First-principles data

formula & space group & theory & result \\
\hline
NbCr2Se6 & C2/m & r2SCAN+rVV10 & cell volume V (Z = 2) 382.8 Å³; volume per atom 21.27 Å³ \\
TiSiO4 & P2 & MACE-MPA-0 (machine-learned potential) & volume of the unit cell 305.0 Å³; number of atoms in the cell 18; volume per atom 16.94 Å³ \\
Sc4TaN5 & C2/m & r2SCAN & unit-cell volume (20 atoms) 221.4 Å³ \\
BeP2 & P41212 & r2SCAN & conventional cell volume (24 atoms) 393.8 Å³ \\
Ni3Ag2Bi & P-6m2 & r2SCAN & unit cell volume 100.8 Å³; number of formula units Z 1 \\
TlLuHgSe3 & P-1 & rev-vdW-DF2 & volume of the unit cell 333.2 Å³; number of atoms in the cell 12 \\
MgZn3O4 & P2_1/m & rigid-ion Morse (force field) & volume of the unit cell 146.7 Å³; number of formula units Z 2 \\
Y4Al3GaO12 & P-1 & r2SCAN & unit cell volume 207.9 Å³; number of formula units Z 1 \\
Ba2SnTiO6 & Amm2 & r2SCAN & unit cell volume 272.6 Å³; number of formula units Z 2 \\
Ag & Im-3m & LDA & unit-cell volume 32.22 Å³; number of atoms in the cell 2 \\
Sn2Mo3O8 & R3m & r2SCAN+rVV10 & unit cell volume (hexagonal axes, Z = 3) 574.9 Å³ \\
In2AlNAs2 & P3m1 & N12 & unit cell volume (Z = 1) 128.4 Å³ \\
Li3Ag2O4 & C2/m & PBEsol & unit-cell volume 196.7 Å³; number of atoms in the cell 18 \\
hcp Sc & P63/mmc & MS-B86bl & unit cell volume 51.23 Å³; number of atoms in the cell 2 \\
U2RuC2 & I4/mmm & PET-OMat-S (machine-learned potential) & conventional cell volume 147.8 Å³; number of formula units Z 2; volume per atom 14.78 Å³ \\
Hf3TaAl2C2 & P3m1 & HSE06 & unit cell volume (Z = 1) 127.1 Å³ \\
Ti2V3Si4 & P21/c & PET-OMat-S (machine-learned potential) & unit cell volume 250.6 Å³; number of formula units Z 2; volume per atom 13.92 Å³ \\
TaTi4S6Se4 & P3m1 & r2SCAN+rVV10 & unit cell volume 305.7 Å³; number of formula units Z 1 \\
Ru2GeSi & P2_1 & MACE-MPA-0 (machine-learned potential) & cell volume V (8 atoms) 111.6 Å³; volume per atom 13.95 Å³ \\
WRu2Ni & P4/mmm & MACE-MPA-0 (machine-learned potential) & cell volume V (Z = 1) 54.10 Å³; volume per atom 13.52 Å³ \\
BiCuOSe & P4/nmm & r2SCAN & cell volume V 138.6 Å³; number of atoms in the cell 8 \\
KCdSb & P6_3/mmc & PET-OMat-S (machine-learned potential) & cell volume (Z = 2) 219.1 Å³; volume per atom 36.51 Å³ \\
TaRh2B & Pnma & r2SCAN & cell volume V (16 atoms) 201.9 Å³ \\
AgSn & P4/nmm & AM05 & cell volume (Z = 2) 84.48 Å³; volume per atom 21.12 Å³ \\
Cu3FeSe4 & P-43m & PBEsol & cell volume V (Z = 1) 160.6 Å³ \\
Ru2CoCuAl2 & P4/mmm & PBE & unit cell volume 76.71 Å³; number of atoms in the cell 6 \\
Ag4In & R-3m & LDA & unit cell volume (hexagonal axes, 15 atoms) 259.8 Å³; volume per atom 17.32 Å³ \\
Cu3Fe3Sc5CrO15 & P31m & r2SCAN+U+rVV10 & volume of the unit cell (27 atoms) 315.9 Å³ \\
CuCo2Pd & P4mm & SevenNet-0 (machine-learned potential) & unit cell volume (4 atoms) 49.18 Å³; volume per atom 12.30 Å³ \\
GdY2Sc3O6(O2)3 & Cm & r2SCAN & cell volume V (36 atoms) 450.7 Å³ \\
La2Co4AsP3 & Amm2 & r2SCAN & unit cell volume (20 atoms) 326.2 Å³ \\
LaYCN2O2 & P3m1 & r2SCAN & unit cell volume 106.9 Å³; number of atoms in the cell 7; volume per atom 15.27 Å³ \\